With DFT-r2SCAN, we obtain for MgMn2Se3 (space group Immm) an energy above the convex hull of 36 meV per atom, an atomization energy per atom of 3.71 eV atom⁻¹ and a mass per unit volume of 5.09 g/cm3.